Within r2SCAN, half-Heusler HfCoBi (at 600 K) is found to have a median phonon MFP for thermal transport of 25 nm, a median group speed of heat-conducting phonon modes of 2.3 km s⁻¹ and a median heat-carrier lifetime of 9.4 ps.

Ba2Ag(BO3)2 in C2/m (at 600 K) was studied in r2SCAN, where its median phonon MFP for thermal transport equals 7.8 nm, its median group speed of heat-conducting phonon modes equals 2.2 km s⁻¹ and its median heat-carrier lifetime equals 3.4 ps.

Within r2SCAN, MgTiIrGa in F-43m, #216 (at 600 K) is found to have a median phonon MFP for thermal transport of 12 nm, a median group speed of heat-conducting phonon modes of 2.5 km s⁻¹ and a median heat-carrier lifetime of 4.8 ps.

Sr6SeS5 in C2/m, #12 (at 600 K) was studied in r2SCAN+rVV10, where its median phonon MFP for thermal transport equals 32 nm, its median group speed of heat-conducting phonon modes equals 2.6 km s⁻¹ and its median heat-carrier lifetime equals 13 ps.

Hf2Ni2InBi in I-42d, #122 (at 600 K) was studied in r2SCAN, where its median phonon MFP for thermal transport equals 36 nm, its median group speed of heat-conducting phonon modes equals 2.3 km s⁻¹ and its median heat-carrier lifetime equals 13 ps.

MnSO3 in R-3 (at 600 K) was studied in r2SCAN+U, where its median phonon MFP for thermal transport equals 9.0 nm, its median group speed of heat-conducting phonon modes equals 3.0 km s⁻¹ and its median heat-carrier lifetime equals 2.7 ps.

Bi2FeAlO6 in R3, #146 (at 300 K) was studied in r2SCAN+U, where its median phonon MFP for thermal transport equals 51 nm, its median group speed of heat-conducting phonon modes equals 2.8 km s⁻¹ and its median heat-carrier lifetime equals 14 ps.

Within r2SCAN, Ba2ScSbO6 in Fm-3m (at 300 K) is found to have a median phonon MFP for thermal transport of 64 nm, a median group speed of heat-conducting phonon modes of 3.3 km s⁻¹ and a median heat-carrier lifetime of 15 ps.

CrNbS5 in P2_1/m, #11 (at 600 K) was studied in r2SCAN+rVV10, where its median phonon MFP for thermal transport equals 17 nm, its median group speed of heat-conducting phonon modes equals 2.5 km s⁻¹ and its median heat-carrier lifetime equals 6.6 ps.

Within r2SCAN, Y3O3S in R-3, #148 (at 600 K) is found to have a median phonon MFP for thermal transport of 30 nm, a median group speed of heat-conducting phonon modes of 3.2 km s⁻¹ and a median heat-carrier lifetime of 9.0 ps.

Within r2SCAN, Ca2NbN3 in Cmc2_1, #36 (at 600 K) is found to have a median phonon MFP for thermal transport of 28 nm, a median group speed of heat-conducting phonon modes of 3.9 km s⁻¹ and a median heat-carrier lifetime of 6.0 ps.

Within r2SCAN, Cu2S in P4_32_12, #96 (at 300 K) is found to have a median phonon MFP for thermal transport of 12 nm, a median group speed of heat-conducting phonon modes of 2.0 km s⁻¹ and a median heat-carrier lifetime of 6.6 ps.

Within r2SCAN, β-Li5AlO4 (at 300 K) is found to have a median phonon MFP for thermal transport of 25 nm, a median group speed of heat-conducting phonon modes of 4.6 km s⁻¹ and a median heat-carrier lifetime of 4.5 ps.

Within r2SCAN, BaGeTeO6 in P312, #149 (at 300 K) is found to have a median phonon MFP for thermal transport of 27 nm, a median group speed of heat-conducting phonon modes of 2.8 km s⁻¹ and a median heat-carrier lifetime of 11 ps.

BiHfIrO6 in P-31c (at 600 K) was studied in r2SCAN, where its median phonon MFP for thermal transport equals 6.2 nm, its median group speed of heat-conducting phonon modes equals 2.0 km s⁻¹ and its median heat-carrier lifetime equals 2.9 ps.

NaIO3 in Pnma, #62 (at 300 K) was studied in r2SCAN, where its median phonon MFP for thermal transport equals 6.7 nm, its median group speed of heat-conducting phonon modes equals 2.0 km s⁻¹ and its median heat-carrier lifetime equals 4.2 ps.